Compound	Space group	Case	Functional	Remark	Result
P42/mnm RuO2(100) on R-3m Bi2Te3(0001)	-	-	r2SCAN+rVV10	this method failed a lab check: work of separation	interfacial work of separation 0.281 J/m^2
Dy2TbK3O6	C2/m, #12	-	DFT-r2SCAN	-	occupation n_2p per O atom 5.0; occupied O 2p band centre relative to the VBM -1.06 eV
InAs1−xSbx (x = 0.8125)/InxGa1−xSb (x = 0.625) heterojunction, pseudomorphic on InAs0.1875Sb0.8125(001)	-	-	HSE06+SOC	a layer has next to no gap	electron barrier from InAs0.1875Sb0.8125 into In0.625Ga0.375Sb 0.135 eV; hole barrier from InAs0.1875Sb0.8125 into In0.625Ga0.375Sb -0.108 eV; calculated energy gap of InAs0.1875Sb0.8125 -0.016 eV; calculated energy gap of In0.625Ga0.375Sb 0.011 eV
GaInZnO4	R3m, #160	-	r2SCAN's bands fitted to HSE06's (with spin-orbit coupling)	-	HSE06+SOC band gap of the bands used 2.98 eV
Cs3CoN6O12	Fm-3, #202	(1 1 0) surface, terminated by O (out of N2O), with 2 O, 2 N (out of N2O) and O beneath, from the bulk band edges	DFT-HSE06	-	conduction band minimum below the vacuum level 3.36 eV
IrCoNb	P63/mmc, #194	-	r2SCAN+SOC	-	magnetocrystalline anisotropy constant 1.98 MJ/m³; magneto-crystalline anisotropy energy E_MCA 0.52 meV per magnetic atom
TaWN2	Cmc21	-	PET-OMAD-S (machine-learned potential)	without LO-TO splitting	highest-frequency Γ mode without LO–TO splitting 568 1/cm
GeTe2F12	Pnnm, #58	-	DFT-r2SCAN	-	K/G 3.83; vl 2.74 km/s; sound velocity vT (shear mode) 1.21 km/s; average sound velocity 1.36 km/s; θ_Debye 160 K; lower limit of lattice thermal conductivity 0.45 W/mK
monolayer MoTe2 on Cd(0001)	-	-	r2SCAN+rVV10 with HSE06 band edges	this method failed a lab check: a barrier's change between two contacts, against spectra	n-type Schottky barrier height 0.347 eV; p-type Schottky barrier height 1.03 eV
BeNi2FeB2	Fmm2, #42	(0 0 1) surface	DFT-r2SCAN	-	surface energy per unit area 2.32 J/m^2
MnCaO2	Amm2, #38	-	DFT-r2SCAN	-	enthalpy of formation -2.50 eV per atom
CuMnLaP2	I-4m2, #119	-	r2SCAN+SOC	-	magnetocrystalline anisotropy constant 0.067 MJ/m³; magneto-crystalline anisotropy energy E_MCA 0.038 meV per magnetic atom
PdRhZr2	Amm2, #38	-	DFT-r2SCAN	-	Re(ε) at 633 nm -1.4; optical dielectric constant (imaginary part, 633 nm) 21
BaAu2SnSe4	I222	at 300 K	r2SCAN+rVV10	-	κL along a in a single 100 nm grain 0.94 W/mK; lattice thermal conductivity κL of an individual 100 nm crystallite along the b axis 0.41 W/mK; lattice thermal conductivity along the c axis within a single 100 nm grain 0.65 W/mK
amorphous As29Ge23Se39Te9	-	-	r2SCAN with HSE06's shift	a learned potential made the glass	refractive index at 1550 nm 3.083
MgCu2GeSe4	I-42m, #121	-	derived from AMSET without the carriers' screening of phonons (r2SCAN's bands fitted to HSE06's, with spin-orbit coupling), and from the phonons' Boltzmann equation (r2SCAN+rVV10)	-	dimensionless figure of merit at 600 K, optimised over electron concentration, with the phonon thermal conductivity scaled from 300 K 0.2
Rh3AsP	I212121, #24	-	SCAN	-	D(E) averaged from about 0.4 eV below to about 0.4 eV above EF 0.503 states/eV per atom
NiCa4O6	R-3c, #167	Ni self-interstitial (Ni_i)	r2SCAN with HSE06 band edges	further charges may be stable	number of unpaired electrons in the +3 charge state 1; number of unpaired electrons in the +2 charge state 0.00; number of unpaired electrons in the +1 charge state 1; number of unpaired electrons in the 0 charge state 2
NH4SnBr3	R3	-	r2SCAN+SOC	-	valence-band spin splitting 0.00 meV; valence-band spin-splitting constant 0.26 eV Å; CB spin splitting 320 meV
Zr3CoGe2	Pnma	-	DFT-r2SCAN	-	ρ 7.21 g/cc; formation energy ΔEcp relative to the most competing phases 29 meV/atom; cohesive energy (E_coh) 5.66 eV per atom; density of states at the Fermi level 0.53 per eV per atom
La2MgAu3Al4	P-4m2	-	DFT-r2SCAN	-	λ_dip (reflectance) 620 nm; reflectance at the dip 48 %
SnZnCu2SeS3	P1, #1	-	DFT-r2SCAN	-	EFG tensor eigenvalue Vzz for Se 26.5 ×10²¹ V/m²; EFG asymmetry (Se) 0.31
HfO2	Pca21, #29	Ti atom occupying a Hf lattice site adjacent to a Zr atom occupying a Hf lattice site (Ti_Hf–Zr_Hf)	DFT-r2SCAN	-	pair binding energy ((Ti_Hf-Zr_Hf)^• formed from Ti_Hf^• + Zr_Hf^×, positive means attraction) 0.02 eV; pair binding energy ((Ti_Hf-Zr_Hf)^× formed from Ti_Hf^× + Zr_Hf^×, positive means attraction) 0.01 eV; pair binding energy ((Ti_Hf-Zr_Hf)′ formed from Ti_Hf′ + Zr_Hf^×, positive means attraction) 0.02 eV; pair binding energy ((Ti_Hf-Zr_Hf)′′ formed from Ti_Hf′′ + Zr_Hf^×, positive means attraction) 0.05 eV
Ni2(SeO3)F2	Pnma	temperature: 300	Boltzmann equation in PET-OMat, on a structure that the potential relaxed and DFT didn't	without scattering by spins	κ_lat along the b axis at 300 K from the phonon Boltzmann equation with a machine-learned potential 5.93 W/mK; lattice thermal conductivity along the c axis at 300 K (BTE, MLIP) 4.72 W/mK